Calculated properties

compound; space group; case; method; remark; result
C15H10BrClO2S; P-1; -; r2SCAN+rVV10; -; "mean atoms-in-molecules (AIM) charge on C 0.04 e; mean atoms-in-molecules (AIM) charge on H 0.08 e; mean atoms-in-molecules (AIM) charge on O -1.24 e; mean atoms-in-molecules (AIM) charge on S 1.41 e; mean atoms-in-molecules (AIM) charge on Br -0.07 e; mean atoms-in-molecules (AIM) charge on Cl -0.25 e"
Ni5Cu3In4; P3m1; at 16 GPa; r2SCAN; -; "unit cell dimension a 4.140 Å; length of lattice vector c 10.29 Å; density 10.26 g/cc; mean distance to the closest neighbouring atom 2.505 Å; shortest Cu nearest-neighbour distance 2.455 Å; maximum first-shell bond length around copper 2.969 Å"
(210)-oriented ordered Cd0.25Zn0.75S surface; P-43m; terminated by half a layer of Zn, with S, Zn (out of CdZn) and S beneath, from the bulk band edges; HSE06; -; surface electron affinity 3.51 eV
sinoite (Si2N2O); -; C_N–v_O pair; HSE06; -; "total magnetization for charge state q = +2 1 μB; total magnetization for charge state q = +1 0 μB; total magnetization for charge state q = 0 1 μB; total magnetization for charge state q = -1 0 μB; total magnetization for charge state q = -2 1 μB"
RhF4; Fdd2; -; PBEsol+U; -; "maximum TSM electromechanical coupling k² 2.2 %; maximum clamped-film piezoelectric constant e_31,f 0.12 C/m2; energy harvesting figure of merit in the optimum orientation 0.36 GPa"
NaReO4; I41/a; (001) surface, ending in 2 O over NaRe; r2SCAN; -; out-of-plane displacement of outer oxygen atoms (positive away from the slab centre) 0.02 Å
PtNi4; I4/m; -1.5% uniaxial strain along [110]; r2SCAN; -; "length of lattice vector c 3.627 Å; density 12.36 g/cc; mean distance to the closest neighbouring atom 2.467 Å; shortest Pt nearest-neighbour distance 2.526 Å; maximum first-shell bond length around platinum 2.565 Å; mean transverse normal strain 0.522 %"
AgCd2AlSe4; I-42m; -; r2SCAN and r2SCAN+rVV10; -; static dielectric constant κ 9.3
ScPdAgZn; F-43m; -; r2SCAN; -; compression modulus 116 GPa
CaPt2InSi; P4/nmm; -; r2SCAN; -; "Pt 5d electron count per atom (filled states) 9.1; occupied Pt 5d band center relative to the Fermi level -3.86 eV; In 5s electron count per atom (filled states) 1.2; occupied In 5s band center relative to the Fermi level -6.05 eV; In 5p electron count per atom (filled states) 2.3; occupied In 5p band center relative to the Fermi level -3.52 eV"
tetragonal AgIn5Se8(001) contacted by cubic LaS(100); -; -; r2SCAN+rVV10 with HSE06 band edges; this method failed a lab check: a barrier's change between two metals on one substrate; "n-type SBH -0.401 eV; p-type SBH 1.58 eV"
WMoTe4; P-6m2; at 300 K; r2SCAN+rVV10; -; "κ_L along a in a single 100 nm grain 12 W/m-K; κ_L along b in a single 100 nm grain 12 W/m-K; phonon thermal conductivity in the c direction inside one 100 nm grain 0.51 W/m-K"